| Compound | Symmetry | Method | Remark | Result |
|---|---|---|---|---|
| RuO2 | Pa-3 | r2SCAN+D3 | - | cell volume (Z = 4) 113.2 Å³; volume per atom 9.430 Å³ |
| CaF2 | Fm-3m | r2SCAN, at 300 K with vibrations | - | cell volume 164.3 Å³; number of atoms in the cell 12 |
| Ti3Sn | Pm-3m | SevenNet-0 (machine-learned potential) | - | cell volume 72.27 Å³; number of atoms in the cell 4; volume per atom 18.07 Å³ |
| BeOsSi | Pnma | r2SCAN | - | cell volume 136.3 Å³; number of atoms in the cell 12; volume per atom 11.36 Å³ |
| Np2BaF8 | C2/m | r2SCAN+U | - | cell volume (22 atoms) 346.3 Å³ |
| Sn3S2 | P2_1/m | PBE | - | cell volume 270.9 Å³; number of formula units Z 2 |
| FrCuO | Cmcm | r2SCAN+D4 | - | cell volume (12 atoms) 319.2 Å³ |
| B2 CoAl | Pm-3m | r2SCAN | - | cell volume 22.50 Å³; number of atoms in the cell 2; volume per atom 11.25 Å³ |
| VTaO5 | P4/nmm | CHGNet 0.3.0 (machine-learned potential) | - | cell volume (14 atoms) 192.9 Å³; volume per atom 13.78 Å³ |
| TaZrC2 | R-3m | optB86b-vdW | - | cell volume (hexagonal axes, 12 atoms) 143.4 Å³; volume per atom 11.95 Å³ |
| Zn2AgNiSr | Cmcm | HSE06 | - | cell volume 407.2 Å³; number of atoms in the cell 20 |
| ScAl2SbTe6 | Pm | r2SCAN+D3 | - | cell volume 639.4 Å³; number of atoms in the cell 20 |
| PdNi | P-3m1 | MEAM (force field) | - | cell volume (Z = 2) 52.47 Å³ |
| ScVBi | I4/mmm | PBE | - | cell volume 251.9 Å³; number of formula units Z 4 |
| TlSe-type InTlSe2 | - | r2SCAN+rVV10 | - | cell volume 445.6 Å³; number of atoms in the cell 16 |
| RbAsTe2 | R3m | PET-OMAD-S (machine-learned potential) | - | cell volume (hexagonal axes, Z = 3) 396.9 Å³ |
| CrF2 | P2_1/c | revPBE+D3 | D3 may have made this false | cell volume 80.28 Å³; number of atoms in the cell 6; volume per atom 13.38 Å³ |
| ordered Ge0.75Sn0.25 | P-4m2 | GFN1-xTB (tight binding) | - | cell volume (8 atoms) 209.7 Å³ |
| Ti2LiN3 | C2/m | r2SCAN | - | cell volume 223.9 Å³; number of atoms in the cell 24 |
| MnCoNaRbSe3 | P-1 | r2SCAN | - | cell volume (28 atoms) 747.9 Å³ |
| TaK3O8 | I-42m | PET-OMAD-S (machine-learned potential) | - | cell volume 359.3 Å³; number of formula units Z 2 |
| In3Mg | Pm-3m | r2SCAN | - | cell volume (Z = 1) 97.16 Å³ |
| AgLaSbO | P4/nmm | r2SCAN | - | cell volume 179.2 Å³; number of atoms in the cell 8 |
| Sn6SiO8 | P63mc | HSEsol | - | cell volume 531.3 Å³; number of formula units Z 2; volume per atom 17.71 Å³ |
| ordered Ge1.5Si1.5N4 | Cc | PET-OMAD-S (machine-learned potential) | - | cell volume (56 atoms) 641.7 Å³ |
| C12H4F4Cl2O2 | P-1 | LDA | - | cell volume (24 atoms) 271.6 Å³; volume per atom 11.32 Å³ |
| Cu2MgEr2 | P4/mbm | r2SCAN | - | cell volume 206.8 Å³; number of formula units Z 2 |
| GeSi7 | Pm | PBEsol | - | cell volume 162.4 Å³; number of formula units Z 1; volume per atom 20.30 Å³ |
| CdPd2Pt | P4/mmm | PET-MAD-S 1.6 (machine-learned potential) | - | cell volume (Z = 1) 63.54 Å³ |
| V2MgO6 | C2/m | r2SCAN | - | cell volume (Z = 2) 202.4 Å³ |
| MoWSi | F-43m | PET-OMat-S (machine-learned potential) | - | cell volume (Z = 4) 213.9 Å³; volume per atom 17.83 Å³ |
| CeIn3 | Pm-3m | revTPSS | - | cell volume 98.64 Å³; number of formula units Z 1 |